First-principles data

formula; symmetry; system; method; result
Hf₂TiAlC₄; #47; -; r²SCAN; D(E) averaged from about 0.2 eV below to about 0.2 eV above EF 0.323 states/eV per atom
Heusler FeCo₂Ge; -; -; r²SCAN; "D(E) averaged from about 0.2 eV below to about 0.2 eV above EF 0.155 states/eV per atom; avg. Fermi velocity vF 9.775 10⁵ m/s; spin polarization ratio near the Fermi energy 93.36 %; highest spin magnetic moment among all atomic sites 3.103 Bohr magnetons"
NbS₂ (niobium disulphide); #187; at 4 GPa; HSE03; "D(E) averaged from about 0.2 eV below to about 0.2 eV above EF 0.725 states/eV per atom; avg. Fermi velocity vF 3.501 10⁵ m/s"
Zn₂RhCu; #99; -; TPSS; "D(E) averaged from about 0.2 eV below to about 0.2 eV above EF 0.420 states/eV per atom; avg. Fermi velocity vF 5.369 10⁵ m/s"
CoNi₂Al₂; #139; (001) face, 7.2 Å thick film; mBEEF; D(E) averaged from about 0.2 eV below to about 0.2 eV above EF 0.717 states/eV per atom
LuIrAl; #189; (101̄0) face, 17.9 Å thick film; TASK; D(E) averaged from about 0.2 eV below to about 0.2 eV above EF 0.541 states/eV per atom
HfZr2NbS8; C2/m; sheet, 1 layer; rev-vdW-DF2; D(E) averaged from about 0.2 eV below to about 0.2 eV above EF 0.334 states/eV per atom
L12 VIr₃; -; -; DFT-LDA; "D(E) averaged from about 0.2 eV below to about 0.2 eV above EF 0.559 states/eV per atom; avg. Fermi velocity vF 4.766 10⁵ m/s"
SnTiGe₂Te₂; #99; +2.4% [001] uniaxial strain; HSE; "D(E) averaged from about 0.2 eV below to about 0.2 eV above EF 0.339 states/eV per atom; ΔE vs. the undeformed cell 2.708 meV atom⁻¹; uniaxial stress (tension positive) 1.386 GPa"
PtAuBi₂; #164; -; rMS-RPBEl; "D(E) averaged from about 0.2 eV below to about 0.2 eV above EF 0.453 states/eV per atom; avg. Fermi velocity vF 6.526 10⁵ m/s"
MoRh₂Cu; #139; -; r²SCAN; "D(E) averaged from about 0.2 eV below to about 0.2 eV above EF 0.520 states/eV per atom; avg. Fermi velocity vF 5.086 10⁵ m/s; polycrystalline shear modulus in the Voigt-Reuss-Hill approximation 105.9 GPa; Young's modulus (Voigt–Reuss–Hill average) 280.1 GPa; elastic modulus C11 339.3 GPa; elastic modulus C12 217.5 GPa"
Ta₃Co₃Cu₄; #156; -; optPBE-vdW; "D(E) averaged from about 0.2 eV below to about 0.2 eV above EF 0.937 states/eV per atom; spin polarization ratio near the Fermi energy -38.68 %; highest spin magnetic moment among all atomic sites 1.648 Bohr magnetons"
Ir2NiAgAl4; Cmmm; -; r²SCAN+rVV10; D(E) averaged from about 0.2 eV below to about 0.2 eV above EF 0.288 states/eV per atom
Sc₂Al₃; #83; -; HISS+SOC; D(E) averaged from about 0.2 eV below to about 0.2 eV above EF 0.412 states/eV per atom
Cu₃Ge (copper germanide); #139; -; HSE; "D(E) averaged from about 0.2 eV below to about 0.2 eV above EF 0.196 states/eV per atom; avg. Fermi velocity vF 10.79 10⁵ m/s"
LaV2Si2C; P4/mmm; -; vdW-DF-cx; D(E) averaged from about 0.2 eV below to about 0.2 eV above EF 0.621 states/eV per atom
PdNi₂Al; #123; at 5 GPa; DFT-LDA; "D(E) averaged from about 0.2 eV below to about 0.2 eV above EF 1.110 states/eV per atom; avg. Fermi velocity vF 2.362 10⁵ m/s; spin polarization ratio near the Fermi energy -4.33 %; highest spin magnetic moment among all atomic sites 0.049 Bohr magnetons"
Mg₄Ag₃Sn; #166; (112̄0) face, 4.7 Å thick film; HSE; D(E) averaged from about 0.2 eV below to about 0.2 eV above EF 0.300 states/eV per atom
Mo2IrAg2Pt3; Pmm2; -3% uniaxial strain along [001]; r²SCAN; "D(E) averaged from about 0.2 eV below to about 0.2 eV above EF 0.857 states/eV per atom; ΔE vs. the undeformed cell 10.99 meV atom⁻¹; uniaxial stress (tension positive) -8.030 GPa"
CoNi2Al3; P4/mmm; -; GGA-PBEsol; "D(E) averaged from about 0.2 eV below to about 0.2 eV above EF 0.504 states/eV per atom; polycrystalline shear modulus in the Voigt-Reuss-Hill approximation 88.48 GPa; Young's modulus (Voigt–Reuss–Hill average) 227.9 GPa; elastic modulus C11 253.9 GPa; elastic modulus C12 135.4 GPa; elastic modulus C13 151.8 GPa"